DFT results

r2SCAN's bands fitted to HSE06's (with spin-orbit coupling) run on Cu₂Ga₂Se₃S (#5) finished: band gap of the bands used, in HSE06 with spin-orbit coupling = 1.52 eV
r2SCAN's bands fitted to HSE06's (with spin-orbit coupling) run on chalcopyrite ZnSiSb₂, temperature: 600, bands: hse06, carriers: holes, doping: 19 finished: band gap of the bands used, in HSE06 with spin-orbit coupling = 1.05 eV
r2SCAN's bands fitted to HSE06's (with spin-orbit coupling) run on Ca₃Bi₂Te₆ (#166) finished: band gap of the bands used, in HSE06 with spin-orbit coupling = 0.27 eV
r2SCAN's bands fitted to HSE06's (with spin-orbit coupling) run on Ca₄As₂S (#122) finished: band gap of the bands used, in HSE06 with spin-orbit coupling = 2.30 eV
r2SCAN's bands fitted to HSE06's (with spin-orbit coupling) run on perovskite barium hafnium sulfide, temperature: 600, bands: hse06, carriers: electrons, doping: 19 finished: band gap of the bands used, in HSE06 with spin-orbit coupling = 1.93 eV
r2SCAN's bands fitted to HSE06's (with spin-orbit coupling) run on PtSbAs (#198), temperature: 900, bands: hse06, carriers: holes, doping: 19 finished: band gap of the bands used, in HSE06 with spin-orbit coupling = 0.36 eV
r2SCAN's bands fitted to HSE06's (with spin-orbit coupling) run on silver indium telluride (#122) finished: band gap of the bands used, in HSE06 with spin-orbit coupling = 0.78 eV
r2SCAN's bands fitted to HSE06's (with spin-orbit coupling) run on magnesium boron nitride (#123) finished: band gap of the bands used, in HSE06 with spin-orbit coupling = 1.26 eV